Q: What does DFT-r2SCAN give for tetragonal Ta4Nb5Mo (P4/mmm)?
A: The maximum ρλ over the transport axes is 7.80 ×10⁻¹⁶ Ω m².

Task: estimate the r2SCAN+rVV10 result for La2PBr2 (P-3m1).
Answer: monolayer strain on release from the crystal 0.0 %, interlayer spacing in the crystal 10.04 Å and minimum interatomic separation between neighbouring layers 3.90 Å

Task: estimate the r2SCAN+rVV10 result for 1L-SnSe2 supported on Os(10-10) (remark: the sheet didn't stay whole).
Answer: unrelaxed separation energy per unit area 5.615 J/m2, interfacial separation d_int 1.65 Å, contact work function 5.230 eV and vacuum level shift on adding the 2D layer 0.155 eV

Task: estimate the DFT-r2SCAN result for tetragonal LaSc2Pt2 (I4/mmm).
Answer: La 5d orbital occupancy per atom 2.1, DOS-weighted average of E − EF over occupied La 5d states -2.12 eV, La 4f orbital occupancy per atom 0.1, DOS-weighted average of E − EF over occupied La 4f states -2.02 eV, Sc 3d orbital occupancy per atom 1.8 and DOS-weighted average of E − EF over occupied Sc 3d states -2.26 eV

Task: estimate the DFT-r2SCAN result for orthorhombic Zr3InN (Cmcm).
Answer: electric field gradient Vzz at In 16.7 ×10²¹ V/m², asymmetry parameter of the electric field gradient at In 0.44, magnitude of e²qQ/h at the In site 311 MHz, maximum indium nuclear quadrupole resonance (NQR) frequency 51.0 MHz, electric field gradient Vzz at N 0.61 ×10²¹ V/m² and asymmetry parameter of the electric field gradient at N 0.63

Task: estimate the r2SCAN+U result for monoclinic Ga2AlVO6 (C2/c) (T = 300 K).
Answer: phonon frequency at which cumulative κ_lat reaches 50% of the total 78 cm-1 and phonon frequency at which cumulative κ_lat reaches 90% of the total 198 cm-1

Q: What does DFT-r2SCAN give for monoclinic NiAu2Zn2 (C2/m)?
A: The reflectance at a wavelength of 450 nm is 59 %, the reflectance at a wavelength of 550 nm is 60 %, the reflectance at a wavelength of 633 nm is 62 % and the reflectance at a wavelength of 650 nm is 62 %.

Task: estimate the DFT-r2SCAN result for YPdSb2 (P4/nmm).
Answer: maximum ρλ over the transport axes 34.5 ×10⁻¹⁶ Ω m²